Simulation summary

r2SCAN+DMFT at 600 K with a fixed double counting predicts that face-centered cubic osmium has a resistivity change with the assumed scattering rate scaled by 0.1 of 88 %.